compound  symmetry  system  method  result  experimental value
HfRhPt  P4/nmm  -  r2SCAN  ρ_calc 15.76 g/cm3; cohesive energy (E_coh) 6.66 eV per atom; DOS(EF) 0.57 per eV per atom  -
Ti2IrCo  P4/mmm  neutral Co-on-Ti antisite, 32-atom cell, from the pure elements  SevenNet-0 (machine-learned potential)  formation energy 0.89 eV  -
PaOsGa2  Cmcm  -  the learned potential PET-MAD, at its own relaxed structure and not DFT's  volume after relaxation with a machine learning potential 18.17 Å³/atom; ML-potential energy of formation for structures optimised with the same potential -0.530 eV per atom; ML-potential decomposition energy (negative if stable, all structures relaxed with the same potential) 56 meV/atom  -
CsFeSe2  Immm  -  PBE  ρ_calc 4.31 g/cm3; formation energy ΔEcp relative to the most competing phases -48 meV/atom; cohesive energy (E_coh) 3.51 eV per atom  -
LaThTaO6  P-62c  -  r2SCAN  maximum thickness-shear electromechanical coupling coefficient k² 0.4 %; highest e31,f of a substrate-clamped film 0.32 C/m²; maximum piezoelectric energy-harvesting FOM (e31,f)²/(ε_0ε_r) 0.6 GPa  -
Ga2B2N3As  Pmm2  at p = 1 GPa  LDA  hole effective mass mh* harmonically averaged over directions 1.170 mₑ  -
CsMnFeS3  C2221  -  PBE  largest local moment 2.78 Bohr magnetons; net magnetization 0.00 T  -
KO3Br  R3m  -  PBEsol  Voigt–Reuss–Hill shear modulus 14.60 GPa; polycrystalline Young's modulus (Hill) 35.66 GPa; elastic tensor component C11 48.69 GPa; elastic tensor component C12 14.62 GPa; elastic tensor component C13 13.36 GPa  -
K2O (potassium monoxide)  P42/mnm  -  PBE  ρ_calc 1.95 g/cm3; formation energy ΔEcp relative to the most competing phases 29 meV/atom; cohesive energy (E_coh) 2.60 eV per atom  K2O (CaF2 type, Fm-3m): density = 2.32 g/cm³; K2O (Fm-3m): cohesive energy = 2.72 eV per atom (heats of formation)
Pd3Rh on Rh/Ir(111) at 50 °C and +1.4% strain  -  -  Ours   (PBE)  d-band center εd -2.17 eV; minimum exchange energy with the second layer 0.49 eV; E_ads,CO -1.95 eV; metal–adsorbate stretching frequency of CO adsorbed atop 497 cm⁻¹; stretching frequency ν(C–O) for top-site CO 2019 cm⁻¹  -
CoTe (cobalt(II) telluride)  P63/mmc  -  r2SCAN  V/N 17.2 Å³/atom  -
L10 CoPt  -  -  r2SCAN  ρ_calc 15.79 g/cm3; cohesive energy (E_coh) 5.34 eV per atom; DOS(EF) 0.70 per eV per atom  CoPt (phase not stated): density = 15.74 g/cm³ (annealed, partially ordered)